formula & symmetry & expt. & theory & K0 [GPa] \\
\hline
c-BN & - & bulk modulus = 382 GPa (zincblende, angle-dispersive XRD) & DFT (PBEsol) & 386 \\
SrB4O7 & Pmn21 & - & DFT (r2SCAN) & 160 \\